DFT results

With DFT (r2SCAN), we obtain for a Sb-on-Te substitution (next to 1 Cd and 3 Zn) in cadmium mercury zinc telluride Cd3HgZn2Te6 (Pm, No. 6) (1 in every 12 substituted) a lattice constant a of 7.795 Å, a lattice constant b of 4.520 Å, a lattice constant c of 11.17 Å, a mean distance from the doped site to its 4 nearest neighbours of 2.655 Å and a change in volume per atom of -0.340 %.
With DFT (r2SCAN), we obtain for SrAg2GaAl (Imm2) a permittivity at 633 nm (ε1) of -6.3 and a permittivity at 633 nm (ε2) of 22.
Calculations on the (101) surface of LaB3O6 (C2) with DFT (r2SCAN) yield a surface energy of 0.85 J/m2.
With HISS, we obtain for the (11-20) facet of Co2AgAl intermetallic (P-6m2, No. 187) (t_film = 8.0 Å) a net moment of 0.97 μB/atom.
Calculations on Cmcm TiSi2(010) on Fdd2 Sr3P4(110) with r2SCAN+rVV10 yield a shortest distance across of 2.48 Å.
With DFT (r2SCAN), we obtain for the (10-10) surface of Ti6GeN (R-3m) a surface energy of 2.28 J/m2.
With r2SCAN + SOC, we obtain for Be2Ge2AsP3 (C2, No. 5) (remark: The undoped crystal's own electrons and holes change the coefficient by 10 μV/K or more up to 10¹⁸ per cm³ at 900 K, and the second set's often at heavier doping and lower temperature too. Those values hang on the gap, and on giving electrons and holes the same relaxation time. r2SCAN usually makes a gap too narrow. HSE06 gives these bands a gap of 1.44 eV) a undoped Seebeck coefficient (best conducting, 600 K) of 113 μV/K, a undoped Seebeck coefficient (best conducting, 900 K) of 81 μV/K, a undoped Seebeck coefficient (second, 600 K) of -16 μV/K, a undoped Seebeck coefficient (second, 900 K) of 10 μV/K, a undoped Seebeck coefficient (third, 600 K) of 146 μV/K and a undoped Seebeck coefficient (third, 900 K) of 158 μV/K.
With r2SCAN+rVV10, we obtain for RuAgSb6 (C2/m) a mean Bader charge (Ru) of -0.48 e, a mean Bader charge (Ag) of -0.22 e and a mean Bader charge (Sb) of 0.12 e.
Calculations on Mg2TiCd intermetallic (P4/mmm, No. 123) with WC (remark: not the ground state) yield a net moment of 0.24 μB/atom.
Calculations on beta-LiAl (Fd-3m) with HSE06 + SOC yield a undoped Seebeck coefficient with scattering by density of states (300 K) of 47 μV/K, a undoped Seebeck coefficient with scattering by density of states (600 K) of 73 μV/K and a undoped Seebeck coefficient with scattering by density of states (900 K) of 72 μV/K.
Calculations on In6Cd4Sb12Te (I-43m, No. 217) with DFT (r2SCAN) yield an energy of formation of -0.12 eV/atom.
Calculations on the calcium magnesium silicide Ca7Mg6Si14 (P6/mmm, No. 191) with DFT (r2SCAN) yield a resistivity times mean free path along worst axis of 177 ×10⁻¹⁶ Ω m².